Compound	Symmetry	Functional	Remark	Result
GeN8PbSi3Sn	#6	DFT (PBE)	-	cell volume 180.7 Å³; number of formula units Z 1
AsBiCs4Sb4	#42	DFT (PBEsol)	-	cell volume 1827 Å³; number of formula units Z 4
La2LiNbO6	#146	MACE-MPA-0 (machine-learned potential)	-	cell volume (hexagonal axes, 30 atoms) 398.6 Å³
Al3BN4	#44	PET-OMat-S (machine-learned potential)	-	cell volume 154.2 Å³; number of formula units Z 2
InBAsSb	Pmm2	PET-MAD-S 1.6 (machine-learned potential)	doubtful: it relaxed to a cell whose proportions differ from the given one's by over 8%	cell volume (Z = 1) 90.25 Å³
bcc W	-	DFT (r2SCAN)	-	cell volume 31.82 Å³; number of atoms in the cell 2
IrSn2	#225	DFT (PBEsol)	-	cell volume (12 atoms) 255.6 Å³
Ba6O18ScTaTc4	#186	DFT (r2SCAN)	-	cell volume (60 atoms) 818.4 Å³; volume per atom 13.64 Å³
H6KOsY	#216	DFT (r2SCAN)	-	cell volume (Z = 4) 391.0 Å³
ClNdO	#129	r2SCAN+rVV10	-	cell volume 110.0 Å³; number of atoms in the cell 6
GeHfPt	#62	DFT (r2SCAN)	-	cell volume 201.5 Å³; number of formula units Z 4
Ag3Au2Sb	#123	r2SCAN+rVV10	-	cell volume (Z = 1) 112.6 Å³; volume per atom 18.76 Å³
W2Pt4CuNi	P4/nmm	MACE-MPA-0 (machine-learned potential)	-	cell volume (16 atoms) 231.9 Å³; volume per atom 14.49 Å³
KCuThTe3	Cmcm	r2SCAN+rVV10	-	cell volume (Z = 4) 782.4 Å³; volume per atom 32.60 Å³
Sc2CoGa	P4/mmm	DFT (r2SCAN)	-	cell volume (4 atoms) 69.08 Å³
Pd5Ag	C2/m	DFT (PBEsol)	-	cell volume (Z = 2) 178.4 Å³
InPd3Sn2	#187	SOGGA11	-	cell volume 125.9 Å³; number of atoms in the cell 6
Na3SbS4	I-43m	PBE+D4	-	cell volume (16 atoms) 367.1 Å³
SnTa2	#139	DFT (PBEsol)	-	cell volume 112.0 Å³; number of atoms in the cell 6
BaTiS3	P63/mmc	DFT (PBEsol)	-	cell volume 218.3 Å³; number of formula units Z 2
berndtite (S2Sn)	#164	PET-MAD-S 1.6+D3(BJ) (machine-learned potential)	-	cell volume 68.67 Å³; number of formula units Z 1
C2NNb3	#182	DFT (PBE)	-	cell volume (Z = 2) 133.9 Å³
pyrite-type CoPS	-	DFT (r2SCAN)	-	cell volume (Z = 4) 157.9 Å³
MoW3S7Se	P3m1	r2SCAN+D3(BJ)	-	cell volume (12 atoms) 218.9 Å³